SnTaTe$_2$ (tin tantalum telluride) (space group P6$_3$/mmc) was studied in r2SCAN+rVV10, where its bare intraband plasma frequency ħω_p equals 3.52 eV, its smallest eigenvalue of the unscreened plasma frequency tensor equals 1.98 eV, its energy of the lowest-lying plasmon equals 17.52 eV, its solar absorptivity of the opaque material equals 53 %, its VLT (10 nm film) equals 34 % and its width of the energy range where the principal components of Re ε differ in sign equals 0.00 eV. intermetallic Hf$_6$Rh$_5$Ir (space group Immm) was studied in DFT (r2SCAN), where its bare intraband plasma frequency ħω_p equals 4.78 eV, its smallest eigenvalue of the unscreened plasma frequency tensor equals 4.26 eV, its energy of the lowest-lying plasmon equals 12.43 eV, its Q$_{LSP}$ (−ε′/ε″) at 633 nm equals 0.73, its solar absorptivity of the opaque material equals 38 % and its VLT (10 nm film) equals 52 %. Within DFT (r2SCAN), intermetallic Mg$_2$HfPd$_3$ (space group Cmmm) is found to have a bare intraband plasma frequency ħω_p of 5.27 eV, a smallest eigenvalue of the unscreened plasma frequency tensor of 5.10 eV, an energy of the lowest-lying plasmon of 12.29 eV, a Q$_{LSP}$ (−ε′/ε″) at 633 nm of 0.75, a solar absorptivity of the opaque material of 36 % and a VLT (10 nm film) of 44 %. Within DFT (r2SCAN), Nb4GaC2N (space group P-6m2) is found to have a bare intraband plasma frequency ħω_p of 4.70 eV, a smallest eigenvalue of the unscreened plasma frequency tensor of 3.14 eV, an energy of the lowest-lying plasmon of 19.38 eV, a solar absorptivity of the opaque material of 44 %, a VLT (10 nm film) of 22 % and a width of the energy range where the principal components of Re ε differ in sign of 0.00 eV.